Ba12P5N2 (space group C2/m) by r2SCAN+rVV10 → bulk modulus 31 GPa
Hf₂CO (space group P4/mmm, #123) by MACE-MPA-0 (machine-learned potential) → bulk modulus 254 GPa